At the rMS-RPBEl level, CaAu2In2 (I4/mmm) shows a theoretical band gap of 0.0 eV.

At the r2SCAN+rVV10 level, C8H14ClNO (P21) shows a rigidity modulus of 4.9 GPa, an E of 13.1 GPa, a Poisson's ratio of 0.34, a D_calc of 1.30 g/cm3, a B of 13.7 GPa and an AU of 1.0.

According to r²SCAN, Sr2GeO4 (P21/c) has a CBM shift per unit temperature at 300 K excluding lattice expansion of -0.47 meV/K, a zero-point shift ΔE_CBM excluding lattice expansion of -199 meV and a fixed-lattice ΔE_CBM(300 K) of -280 meV.

According to HSE, CaZn2(BO3)2 (P-3) has a theoretical band gap of 5.2 eV.

At the r2SCAN+U level, TiVO4 (Cm) (calculated at 300 K) shows a κ_lat (a axis) of 9.1 W/m·K, a κ_lat (b axis) of 14 W/m·K and a κ_lat (c axis) of 15 W/m·K.

At the r2SCAN+D3(BJ)-ATM level, 4H-GeC (P63mc) (-3% uniaxial strain along [0001]) shows a low-frequency dielectric constant of 10.

At the HSE level, the NaLiBe2As2(11-20) surface (P-3m1) (7.6-Å-thick slab) shows a surface IP of 4.9 eV.

According to r²SCAN, Ba2GaAl4Si3 (P-4m2) has a number of electrons in occupied 5p states per Ba atom of 5.9, a normalized first moment of the occupied Ba 5p projected density of states about EF of -14.06 eV, a number of electrons in occupied 4s states per Ga atom of 1.2, a normalized first moment of the occupied Ga 4s projected density of states about EF of -6.35 eV, a number of electrons in occupied 4p states per Ga atom of 2.4 and a normalized first moment of the occupied Ga 4p projected density of states about EF of -3.18 eV.

At the r²SCAN level, ScIr2O6 (P42/mnm) shows a mean atomic volume of 11 Å3/atom.

At the r2SCAN with hybrid band edges level, amorphous Ti0.8Tm0.2O1.9 on 4H-SiC (remark: a learned potential made the glass; 4f levels left out) shows a VBO (hole barrier) of 2.017 eV.

According to r²SCAN, V2Mn3Ga3 (Immm) has an absorption cross section per unit volume of a small sphere in water from 400 to 700 nm of 10 μm²/μm³ and an absorption cross section per unit volume of a small sphere in water from 700 to 1350 nm of 3.8 μm²/μm³.

According to G0W0+BSE, Ge2H12B2N2 (P21/c) has an EB of the lowest-lying direct exciton of 0.910 eV and a BSE refractive index at 589 nm of 1.841.